At the DFT (r2SCAN) level, GaMgO4Sc [No. 74] shows an α_e of 1.58, a stabilisation energy of the electron polaron of 135 meV, an electron effective mass including polaronic renormalisation of 0.61 m_0, a Fröhlich coupling constant α for holes of 3.93, a hole polaron binding energy of 348 meV and an average LO phonon energy of 84 meV.
According to DFT (r2SCAN), Cl8Cr3Li [No. 166] has an average spin moment per Cr atom including induced moments of 3.66 μB.
According to hybrid DFT (HSE06), CaLa2HfP4 [P2/m] has a calculated bandgap of 0.0 eV.
At the r²SCAN+rVV10 with HSE06 band edges level, substitutional Fe on the Zn site in CdTe2Zn [No. 156] shows a donor level (+/0) above E_v of 0.20 eV, a donor level (+/0) below E_c of 1.49 eV, an acceptor level (0/-) above E_v of 1.42 eV and an acceptor level (0/-) below E_c of 0.27 eV.
According to DFT (r2SCAN), CuNaSTe2Zr [No. 12] has an optical dielectric constant (real part, 633 nm) of 9.5 and an imaginary relative permittivity (2nk) at 633 nm of 11.
According to r²SCAN+rVV10, Sr3SiO [Pnma] (at 300 K) has a cutoff frequency for 50% of the phonon heat transport of 62 cm^-1 and a cutoff frequency for 90% of the phonon heat transport of 149 cm^-1.
At the DFT (r2SCAN) level, MnTaTi4 [No. 12] shows a modulus of rigidity of 65.5 GPa, a Young's modulus of 172 GPa, a Poisson's ratio of 0.31, a density of 7.47 g cm⁻³, a B of 151 GPa and an A^U of 0.21.
At the DFT (r2SCAN) level, Ba4GdMn3O12 [No. 166] shows a Curie temperature of 52 K and a spin-wave bandwidth of 28 meV.
According to r²SCAN with HSE06 band edges, substitutional Mn on the Mg site in double perovskite MgMoO6Sr2 [No. 87] has a transition level (5+/4+) above E_v of 0.48 eV, a transition level (5+/4+) below E_c of 3.06 eV, a transition level (4+/3+) above E_v of 0.78 eV, a transition level (4+/3+) below E_c of 2.77 eV, a triple donor level (3+/2+) above E_v of 0.88 eV and a triple donor level (3+/2+) below E_c of 2.67 eV.
According to r²SCAN+rVV10, Bi2Sn2Sr5 [No. 64] has a Bi 6p orbital occupancy per atom of 4.8 and a bismuth 6p band centre (filled states only, Fermi level at zero) of -1.23 eV.
According to DFT (r2SCAN), Ni6Zn5Zr [No. 10] has a main component V_zz of the EFG tensor at Zr of -1.24 ×10²¹ V/m², an EFG asymmetry (Zr) of 0.61, a size of the Zr NMR quadrupolar coupling C_Q of 5.26 MHz and a highest zero-field quadrupole resonance frequency of the Zr nuclei of 1.48 MHz.
According to r²SCAN+rVV10 with HSE06 band edges, substitutional Fe on the Cd site in Cd4S2SeTe [No. 121] has an emission linewidth at 300 K for electron capture by the +1 charge state of 0.27 eV.
According to DFT (r2SCAN), calcite-type CO3Zn has a static dielectric constant κ of 10. When CO3Zn (R-3c) is measured, the static permittivity is 9.5 (smithsonite).
At the hybrid DFT (HSE06) level, YScGe2 [Amm2] shows a transverse elastic wave velocity in the polycrystal of 3.330 km/s and an elastic Debye temperature θ_D of 398.4 K.
At the DFT (r2SCAN) level, Ca3Pd2In2 [Pbcm] shows a ⟨V_Bader⟩(Ca) of 15.5 Å³, a ⟨V_Bader⟩(Pd) of 30.3 Å³ and a ⟨V_Bader⟩(In) of 34.2 Å³.
According to DFT (r2SCAN), Ga4GdNi [No. 63] has a size of the Ni NMR quadrupolar coupling C_Q of 6.52 MHz and a highest zero-field quadrupole resonance frequency of the Ni nuclei of 3.27 MHz.
At the DFT (r2SCAN) level, Cr5InS8 [No. 1] shows an energy above the hull (EAH) of 0.0 meV atom⁻¹, a cohesive energy of the solid of 4.09 eV/atom and a density of 4.07 g cm⁻³.
At the HSE06 with spin–orbit coupling level, electrons as charge carriers in F8Na3Pa [No. 139] (remark: The electrons are so heavy that they may hop rather than move in bands, which the calculation assumes) shows a thermopower at 300 K for a doping level of 1e+18 cm⁻³ of -838 μV K⁻¹, a thermopower at 300 K for a doping level of 1e+19 cm⁻³ of -640 μV K⁻¹, a thermopower at 300 K for a doping level of 1e+20 cm⁻³ of -441 μV K⁻¹ and a thermopower at 300 K for a doping level of 1e+21 cm⁻³ of -240 μV K⁻¹.
At the DFT (r2SCAN) level, a neutral vacant B site in B4Ir3Zr [No. 176] (site 2b at 0 0 0, B-rich) shows a defect formation energy of -0.2 eV.
At the hybrid DFT (HSE06) level, Pt2SnSb2Te [P21] shows a calculated minimum direct energy gap of 0.31 eV.
At the SG4 level, neutral Sc on the La site in Al4LaSc [No. 12] (36-atom cell, from the pure elements) (remark: doubtful: it includes the strain energy of another functional's geometry) shows a defect formation energy of 0.2 eV.
At the hybrid DFT (HSE06) level, AlB3P2Sb2 [Cmm2] (at 6 GPa) shows a lowest zone-centre optic mode frequency (negative when imaginary) of 106.1 cm^-1.
At the DFT (r2SCAN) level, Cs2PoF7 [C2/c] shows an average Bader charge of Cs of 0.94 e, an average Bader charge of Po of 3.05 e and an average Bader charge of F of -0.70 e.
At the r²SCAN+DMFT at 600 K with a fixed double counting level, B4Mn2Ta [No. 71] (double counting: fixed, kelvin: 600) shows a spectral weight on magnetic ions normalised to the total at the poorer edge of the DMFT energy gap, assigned 0 if there is no gap or a broad band sets it of 0.00 %.
At the DFT (r2SCAN) level, C5H9LuN2O8 [C2221] (remark: signs depend on the cell's orientation) shows a second-harmonic generation coefficient d14 of 0.30 pm/V.
According to rMGGAC, SrSiS3 [Pm-3m] has a calculated bandgap of 0.0 eV.
According to DFT (r2SCAN), filled skutterudite Co4Sb12Sn has a Co 3d orbital occupancy per atom of 8.0, a cobalt 3d band centre (filled states only, Fermi level at zero) of -1.98 eV, a Sn 5s orbital occupancy per atom of 1.8, a tin 5s band centre (filled states only, Fermi level at zero) of -6.64 eV, a Sn 5p orbital occupancy per atom of 2.1 and a tin 5p band centre (filled states only, Fermi level at zero) of -3.93 eV.
At the DFT (r2SCAN) level, TlZn2F5 [Cmcm] shows an energy above the hull (EAH) of 70 meV atom⁻¹, a cohesive energy of the solid of 3.55 eV/atom, a density of 6.35 g cm⁻³ and a formation energy E_f calculated with spin–orbit coupling (SOC) of -2.345 eV/atom.
At the DFT (r2SCAN) level, CuS5Sc7 [No. 63] shows a copper 3d density of states at the Fermi energy per eV per copper atom of 0.15, a scandium 3d density of states at the Fermi energy per eV per scandium atom of 0.86 and a sulfur 3p density of states at the Fermi energy per eV per sulfur atom of 0.064.
According to hybrid DFT (HSE06), Fr2RbGdF6 [Fm-3m] has a calculated bandgap of 7.5 eV.
At the hybrid DFT (HSE06) level, CaMnSe2 [No. 166] shows a calculated minimum direct energy gap of 2.91 eV.
At the r²SCAN with hybrid band edges level, the GaN–Al2Si2O7 interface (remark: a learned potential made the glass) shows a valence band offset E_v(GaN) − E_v(Al2Si2O7) of 1.68 eV.